Y6As2P3Te (C2/m) | GGA-PBEsol | unit cell volume: 564.9 Å³ | number of atoms in the cell: 24
BaSe3 (Cmcm) | LDA | unit-cell volume: 491.2 Å³ | number of formula units Z: 4
In3AlZn4Rh4Ir4 (P-43m) | HSE06 | volume of the unit cell: 233.7 Å³ | number of formula units Z: 1
Co3B4 (P-4m2) | r²SCAN | unit cell volume (Z = 1): 52.99 Å³
TiO2 (P-31m) | HSE06 | volume of the unit cell (Z = 12): 367.2 Å³
In11Y12SbS36 (Pm) | HSE06+D3 | unit cell volume: 1581 Å³ | number of atoms in the cell: 60
RuPtAgAl (F-43m) | r²SCAN-L | cell volume (Z = 4): 246.2 Å³ | volume per atom: 15.38 Å³
GdPb15GeS15 (I4mm) | r²SCAN | volume of the conventional unit cell (Z = 2): 1702 Å³ | volume per atom: 26.59 Å³
ZnSrBaTeO6 (Cm) | r²SCAN | unit cell volume: 261.3 Å³ | number of formula units Z: 2 | volume per atom: 13.06 Å³
MnInBF6 (C2) | r²SCAN+U | unit cell volume (Z = 2): 319.3 Å³ | volume per atom: 17.74 Å³
CuTaS3 (Pnma) | GGA-PBEsol | cell volume V (Z = 4): 381.5 Å³
In2Pd (I4/mcm) | MACE-MPA-0 (machine-learned potential) | conventional cell volume (12 atoms): 253.5 Å³